DFT results

| crystal | symmetry | theory | result |
|---|---|---|---|
| Ba2In3PaTe6 | C2/m | r²SCAN+rVV10 | ΔH$_{f}$ -1.04 eV per atom |
| Yb$_{2}$Ni$_{12}$P$_{7}$ | P$\bar{6}$, No. 174 | HSEsol | μ$_{spin}$(Ni) 0.26 μB |